[r2SCAN+rVV10] AlBa2SbSe5 in No. 36: electrons per atom (filled shells, Ba 5p) = 6.0, band centre from the valence band top (filled shells, Ba 5p) = -12.58 eV, electrons per atom (filled shells, Al 3p) = 1.7, electrons per atom (filled shells, Sb 5s) = 1.9, band centre from the valence band top (filled shells, Sb 5s) = -7.98 eV, electrons per atom (filled shells, Sb 5p) = 2.4
[r²SCAN] Fe5Ga2Si in No. 139: states at the Fermi level = 0.54 per eV per atom